Crystal & Symmetry & System & Method & Result & measured \\
\hline
Fe2Pt9Ga & P4/mmm & - & r²SCAN & d(log moment)/d(log volume) 0.29; bulk modulus (K) 246 GPa & - \\
Hf$_3$Re$_2$Tl & P4/mmm & - & r²SCAN & interband contribution to ε$_2$ at 0.5 eV 9.1; interband contribution to ε$_2$ at 0.75 eV 23; interband contribution to ε$_2$ at 1 eV 21; interband contribution to ε$_2$ at 1.25 eV 20; interband contribution to ε$_2$ at 1.5 eV 16; interband contribution to ε$_2$ at 2 eV 21 & - \\
AlO$_3$Sb & P2$_1$2$_1$2$_1$ & - & r²SCAN+rVV10 & valence-band density-of-states effective mass 10 m0; hole effective density of states (Nv) at room temperature 8.1e+20 cm⁻³; valence-band separation E$_{v1}$ − E$_{v2}$ 0.00 eV & - \\
Mg$_2$Pt$_9$Sc & P4/mmm & - & r²SCAN & ε′(633 nm) 2.8; ε$_2$ at 633 nm 23 & - \\
Cr$_4$GaW & F$\bar{4}$3m & Sb$_{\mathrm{Cr}}$, site fraction 1/16 & HSE & substitution energy 0.9 eV & - \\
Ca$_3$RhSr & Pm & - & r²SCAN & modulus of rigidity 11.0 GPa; modulus of elasticity 28.2 GPa; Poisson's ratio ν 0.28; volumetric mass density 2.94 g/cm³; bulk modulus (K) 20.9 GPa; universal anisotropy index A^U 0.35 & - \\
Cr$_2$Pt$_3$ & I4/mmm & - & PET-OMat-S (machine-learned potential) & lowest optical phonon frequency at Γ (imaginary shown as negative) 69.30 cm^-1 & - \\
Pb$_4$CmF$_{11}$ & R3m & - & r²SCAN & E_above_hull 33 meV per atom; cohesive energy (E$_{coh}$) 4.50 eV per atom; volumetric mass density 8.41 g/cm³; net magnetic moment 7 μB per formula unit; ΔH$_f$ (incl. SOC) -2.848 eV per atom & - \\
Cd$_x$Sn$_{1-x}$Se (x = 0.95) & P6$_3$mc & substitutionally disordered alloy & HSE & theoretical energy gap 1.1 eV & - \\
9R-silicon carbide & - & - & a calculation of effective masses (r²SCAN on HSE06's structure, without spin-orbit coupling) & m*$_{DOS}$,e 0.94 m0; valence-band DOS effective mass 2.17 m0; mean hole effective mass m$_h$* 1.09 m0; smallest splitting between the lowest and next conduction bands near the conduction band minimum 1.04 eV; lightest principal electron mass 0.33 m0; effective electron mass m$_n$* in the direction of largest mass 0.50 m0 & SiC (phase not stated): electron mass = 0.6 m_e; SiC (α, hexagonal, P63mc): hole mass = 1 m_e \\
MoSi$_6$V$_2$ & C222 & - & r²SCAN & average QTAIM atomic volume of V 9.7 Å^3; average QTAIM atomic volume of Mo 14.3 Å^3; average QTAIM atomic volume of Si 13.6 Å^3 & - \\
Co$_2$La$_3$Si$_4$ & C2/m & - & r²SCAN & plasma frequency 2.22 eV; Fermi-surface rms average of v$_F$ 2.94 ×10⁵ m/s; ρλ 31.7 ×10⁻¹⁶ Ω m²; lowest free-carrier plasma energy 1.74 eV; plasma frequency along the direction where it is highest 2.44 eV; best-axis ρλ 27.8 ×10⁻¹⁶ Ω m² & - \\